Researchers measured F (solid) and found that its heat of fusion is 0.002645 eV/atom.